First-principles data

When AlFe3Mn4 [Immm] is calculated with r2SCAN+DMFT at 600 K with a fixed double counting, paramagnetic, with an assumed rate for phonons, the resistivity at 600 K by DMFT is 112 μΩ cm and the paramagnet's Seebeck coefficient at 600 K by DMFT is -2 μV/K.